First-principles data

- Hf3ZrO8 (space group Pmmm): MACE-MPA-0 (machine-learned potential) cell volume V (12 atoms) 132.2 Å³
- ordered Sn0.75Ge0.25O2 (space group #71): PET-OMat-S (machine-learned potential) cell volume V 285.9 Å³, number of atoms in the cell 24
- TaNi2 intermetallic (space group #139): DFT (r2SCAN) cell volume V (6 atoms) 77.40 Å³, volume per atom 12.90 Å³
- MgCd3Se3Te (space group #156): DFT (PBEsol) cell volume V (8 atoms) 233.3 Å³
- Cr4Ge3F24 (space group R-3): r2SCAN+U+rVV10 cell volume V (hexagonal axes) 1067 Å³, number of atoms in the cell 93, volume per atom 11.47 Å³
- two-layer pseudowollastonite (CaSiO3): r2SCANh cell volume V (Z = 12) 788.4 Å³
- YSc3AlN5 (yttrium scandium aluminum nitride) (space group #8): DFT (LDA) cell volume V 221.8 Å³, number of formula units Z 2
- Sr2InGe (strontium indium germanide) (space group #11): DFT (r2SCAN) cell volume V 260.5 Å³, number of formula units Z 2
- Ni5AlAs (nickel aluminum arsenide) (space group #123): LAK cell volume V (7 atoms) 86.85 Å³, volume per atom 12.41 Å³
- ordered Hf0.25Ti0.75Ir (space group #44): DFT (PBEsol) cell volume V 243.4 Å³, number of atoms in the cell 16
- InS (indium sulfide) (space group #216): DFT (PBEsol) cell volume V (8 atoms) 245.5 Å³, volume per atom 30.68 Å³
- CoPt3 intermetallic (space group #12): DFT (r2SCAN) cell volume V (Z = 2) 115.8 Å³